First-principles data

Task: estimate the r2SCAN+rVV10 result for a-Hf₀.₉₁Si₀.₀₉O₁.₄₀₅N₀.₃₉₆ (remark: a learned potential made the glass).
Answer: vibrational entropy at 300 K 2.42 k_B per atom and zero-point energy 70.9 meV/atom

Q: What does PBEsol+DMFT give for Cd₂Co₂AuRhTa₂ (space group P4̄m2, #115) (1/1 SL)?
A: The electronic specific-heat coefficient γ is 22.760 mJ/(mol K²).